First-principles data

Within DFT (r2SCAN), monoclinic Ir₂O₃ [Pm] (remark: the magnetic order is undecided) is found to have a net magnetic moment μ of 0.01 Bohr magnetons per atom.
PtGe5As2 [P-1] was studied in r²SCAN+rVV10, where its net magnetic moment μ equals 0.00 Bohr magnetons per atom.
orthorhombic Mg₄Te₃S [Pmm2] was studied in hybrid DFT (HSE06), where its net magnetic moment μ equals 0.00 Bohr magnetons per atom.
Sr2CoReO6 [P21/c] was studied in r²SCAN+U, where its net magnetic moment μ equals 0.20 Bohr magnetons per atom.
tetragonal MgTaCo₂ [P4/mmm] (+1.6% biaxial strain in (001), no Poisson relaxation) was studied in HISS, where its net magnetic moment μ equals 0.58 Bohr magnetons per atom.
Within DFT (r2SCAN), orthorhombic ReIrAl₄ [F222] is found to have a net magnetic moment μ of 0.00 Bohr magnetons per atom.
Within DFT (r2SCAN), Y2Co2B2CN [P4mm] is found to have a net magnetic moment μ of 0.00 Bohr magnetons per atom.
orthorhombic Li₂Co(PO₄)F [Pnma] was studied in r²SCAN+U, where its net magnetic moment μ equals 0.00 Bohr magnetons per atom.
Within r²SCANh, tetragonal MgGa₂Te₄ [I4̄] is found to have a net magnetic moment μ of 0.00 Bohr magnetons per atom.
triclinic Ba₃Cr₂O₇ [P1̄] was studied in r²SCAN+U, where its net magnetic moment μ equals 0.00 Bohr magnetons per atom.
cubic EuMg₂La [Fm3̄m] was studied in BLYP+U+SOC, where its net magnetic moment μ equals 1.84 Bohr magnetons per atom.
Within r²SCAN+U, monoclinic RbLiCu₂(SO₄)₂(OH)·H₂O [Cm] is found to have a net magnetic moment μ of 0.05 Bohr magnetons per atom.
cubic HfFePb₂O₆ [Fm3̄m] was studied in DFT (LDA), where its net magnetic moment μ equals 0.20 Bohr magnetons per atom.
Fe2Al5Ge3 [Pmma] was studied in DFT (r2SCAN), where its net magnetic moment μ equals 0.00 Bohr magnetons per atom.
Within DFT (r2SCAN), monoclinic K₂(AsF₆)F₂ [C2/m] is found to have a net magnetic moment μ of 0.09 Bohr magnetons per atom.
Within r²SCAN+rVV10, BaScP [P4/nmm] is found to have a net magnetic moment μ of 0.03 Bohr magnetons per atom.
Within DFT-PBEsol, hexagonal Rh₃Co [P6₃/mmc] (remark: doubtful) is found to have a net magnetic moment μ of 0.81 Bohr magnetons per atom.
Within DFT (LDA), monoclinic PdNi₄(100) [C2/m] (t_film = 7.2 Å) is found to have a net magnetic moment μ of 0.60 Bohr magnetons per atom.
Within DFT (r2SCAN), hexagonal BaYZn₂Ge₂ [P6₃/mmc] is found to have a net magnetic moment μ of 0.11 Bohr magnetons per atom.
tetragonal Ce₂Ir₄GeSi₃ [P4̄m2] was studied in DFT (r2SCAN), where its net magnetic moment μ equals 0.00 Bohr magnetons per atom.
orthorhombic Zr₄NiN₂ [Cmcm] was studied in DFT (r2SCAN), where its net magnetic moment μ equals 0.00 Bohr magnetons per atom.
Within r²SCAN+rVV10, orthorhombic Pu₂SeS₂ [Immm] is found to have a net magnetic moment μ of 0.00 Bohr magnetons per atom.
CuHg2InS4 [I-42m] was studied in DFT (r2SCAN), where its net magnetic moment μ equals 0.00 Bohr magnetons per atom.
RbK2CeCl6 [P21/c] was studied in r²SCAN+U, where its net magnetic moment μ equals 0.10 Bohr magnetons per atom.